DFT results

- Ta$_2$NbWC$_3$ in R3m: PET-MAD-S 1.6 (machine-learned potential) volume of the unit cell (hexagonal axes) 252.6 Å³, number of formula units Z 3
- HfZr3O8 in Cmmm: r2SCAN cell volume 261.8 Å³, number of formula units Z 2
- ZnCd$_3$Te$_4$ in R3m: LDA conventional cell volume (hexagonal axes) 767.3 Å³, number of formula units Z 3
- MgLa2O4 in Cmce: PET-OMat-S (machine-learned potential) conventional cell volume 393.7 Å³, number of atoms in the cell 28
- Ta2V3 in Fmmm: r2SCAN unit cell volume 305.2 Å³, number of atoms in the cell 20, volume per atom 15.26 Å³
- Sc3Bi2Se in Immm: MACE-MPA-0 (machine-learned potential) cell volume (12 atoms) 300.1 Å³, volume per atom 25.01 Å³
- Ge2STe3 in Cm: r2SCAN+D3(BJ) unit cell volume 404.8 Å³, number of atoms in the cell 12
- Hf3TiC4 in Pm-3m: r2SCAN unit cell volume 95.76 Å³, number of formula units Z 1
- Ge$_2$CO$_2$ in I-4m2: PBE+D3(BJ) volume of the conventional unit cell 122.1 Å³, number of formula units Z 2
- orthorhombic silver aluminum oxide: HSE06 unit cell volume 205.5 Å³, number of formula units Z 4, volume per atom 12.84 Å³
- CaCdSn in P-62m: PBE unit-cell volume 243.7 Å³, number of formula units Z 3
- GaInO$_3$ in R3c: MACE-MPA-0 (machine-learned potential) volume of the conventional unit cell (hexagonal axes, Z = 6) 342.9 Å³
- LaScSb$_2$ in R-3m: r2SCAN volume of the conventional unit cell (hexagonal axes) 361.8 Å³, number of formula units Z 3, volume per atom 30.15 Å³
- P$_2$O$_2$NH$_7$ in P1: r2SCAN+D4 volume of the conventional unit cell 126.6 Å³, number of atoms in the cell 12
- NbOsSb in F-43m: MS2 unit-cell volume 233.2 Å³, number of formula units Z 4
- Mn$_2$FeNi$_2$ in C2/m: MACE-MPA-0 (machine-learned potential) volume of the unit cell 112.4 Å³, number of atoms in the cell 10, volume per atom 11.24 Å³